DFT results

Formula & Symmetry & Method & Remark & Electrical conductivity per relaxation time σ/τ of the undoped material at 300 K [×10¹⁸ per Ω m s] & Electrical conductivity per relaxation time σ/τ of the undoped material at 600 K [×10¹⁸ per Ω m s] & Electrical conductivity per relaxation time σ/τ of the undoped material at 900 K [×10¹⁸ per Ω m s] \\
\hline
BeCdSn$_{2}$As$_{4}$ & I$\bar{4}$ & r²SCAN + spin-orbit coupling & The undoped crystal's own electrons and holes change the coefficient by 10 μV/K or more up to 10¹⁸ per cm³ at 600 K and up to 10¹⁹ at 900 K, and the second set's often at heavier doping and lower temperature too. Those values, of which some even have their sign reversed, hang on the gap, and on giving electrons and holes the same relaxation time. r2SCAN usually makes a gap too narrow. HSE06 gives these bands a gap of 0.77 eV & 0.00021 & 0.038 & 0.31 \\